Calculated properties

GGA-PBEsol run on Tl2SrAsP (P1) finished: volume of the conventional unit cell (Z = 3) = 423.2 Å³
r²SCAN run on IrV7 (I4/mmm) finished: volume of the conventional unit cell (Z = 2) = 211.2 Å³
GGA-PBEsol run on Sn2CuAg (P-3m1) finished: volume of the conventional unit cell = 244.0 Å³, number of atoms in the cell = 12
GGA-PBEsol run on RbK4CuBi2 (R-3m) finished: volume of the conventional unit cell (hexagonal axes) = 894.0 Å³, number of formula units Z = 3
r²SCAN run on CuRh2Y3 (P4/mmm) finished: volume of the conventional unit cell (6 atoms) = 121.7 Å³
GGA-PBEsol run on PdFe (Pm-3m) (remark: not the ground state) finished: volume of the conventional unit cell (Z = 1) = 27.06 Å³
SG4 run on ZrCaSiGeO7 (P1) finished: volume of the conventional unit cell (11 atoms) = 142.5 Å³
r2SCAN+D4 run on VO(OH)2 (Amm2) finished: volume of the conventional unit cell (Z = 2) = 99.96 Å³, volume per atom = 8.330 Å³
r2SCAN+rVV10 run on Sn4HfSe10 (P-3m1) finished: volume of the conventional unit cell (Z = 1) = 392.1 Å³
r2SCAN+D3 run on Sb3O6TeCl (Cm) finished: volume of the conventional unit cell (22 atoms) = 494.6 Å³
r²SCAN run on TiNiSrS3 (P21/m) finished: volume of the conventional unit cell (Z = 2) = 226.9 Å³, volume per atom = 18.91 Å³
GGA-PBEsol run on VTiGe (Pnma) finished: volume of the conventional unit cell (Z = 4) = 175.6 Å³
M06-SX run on ScLa3S (Pm-3m) finished: volume of the conventional unit cell = 176.5 Å³, number of atoms in the cell = 5
r²SCAN run on ordered Ga0.5Al0.5Se (I4/mcm) finished: volume of the conventional unit cell (16 atoms) = 380.9 Å³
GGA-PBE run on Nb2CS2 (P-3m1) finished: volume of the conventional unit cell = 88.85 Å³, number of formula units Z = 1, volume per atom = 17.77 Å³
r²SCAN run on Ir6MnW (P-6m2) finished: volume of the conventional unit cell = 113.8 Å³, number of formula units Z = 1
GGA-PBEsol run on AlInO3 (I4/mcm) finished: volume of the conventional unit cell (Z = 4) = 198.4 Å³
r²SCAN run on CaF2-type NiSi2 finished: volume of the conventional unit cell (12 atoms) = 156.1 Å³
DFT-LDA run on SbAsTe3 (C2/m) finished: volume of the conventional unit cell = 587.9 Å³, number of atoms in the cell = 20
PBE+D4 run on Bi2TeSe2 (C2/m) finished: volume of the conventional unit cell = 605.3 Å³, number of atoms in the cell = 20
r²SCAN run on antifluorite Rb2S (Fm-3m) finished: volume of the conventional unit cell (12 atoms) = 473.2 Å³
r²SCAN run on La5Si2B8 (P4/mbm) finished: volume of the conventional unit cell = 501.3 Å³, number of formula units Z = 2
r²SCAN run on Ca3La2N4 (C2/m) finished: volume of the conventional unit cell = 340.4 Å³, number of atoms in the cell = 18, volume per atom = 18.91 Å³
DFT-LDA run on ordered Ga0.4Al0.6As (R3m) finished: volume of the conventional unit cell (hexagonal axes, 30 atoms) = 670.0 Å³, volume per atom = 22.33 Å³
rev-vdW-DF2 run on ordered PbS0.75Se0.25 (Pmm2) finished: volume of the conventional unit cell (8 atoms) = 214.0 Å³
MACE-MPA-0 (machine-learned potential) run on Zr8N2O (C2/m) finished: volume of the conventional unit cell (Z = 2) = 387.5 Å³, volume per atom = 17.61 Å³
r²SCAN run on cubic CoGe finished: volume of the conventional unit cell (Z = 4) = 96.56 Å³
HSE06+D3 run on HgAg2I4 (P2/m) finished: volume of the conventional unit cell (Z = 2) = 475.0 Å³
r²SCAN run on Sn2Sc2O7 (C2/m) finished: volume of the conventional unit cell (22 atoms) = 316.4 Å³, volume per atom = 14.38 Å³
HSE run on MoTaNbAl9 (Fmm2) finished: volume of the conventional unit cell (48 atoms) = 739.1 Å³
GGA-PBEsol run on Ru2CaSrO6 (I-42m) finished: volume of the conventional unit cell = 231.0 Å³, number of formula units Z = 2
GGA-PBEsol run on YCeN2 (R-3m) finished: volume of the conventional unit cell (hexagonal axes, 12 atoms) = 179.0 Å³